Calculated properties

GFN1-xTB (tight binding) gives AlGa5As6 [Cm, #8] a conventional cell volume of 566.9 Å³, a number of atoms in the cell of 24 and a volume per atom of 23.62 Å³. DFT-r2SCAN gives RuSc2Ge [P4/mmm, #123] a unit cell volume of 69.76 Å³ and a number of atoms in the cell of 4. DFT-r2SCAN predicts that LiInS2 [Pm] has a conventional cell volume of 728.6 Å³ and a number of formula units Z of 8. PET-OMAD-S (machine-learned potential) gives InGaAsSb [P3m1, #156] a volume of the conventional unit cell of 340.9 Å³ and a number of atoms in the cell of 12.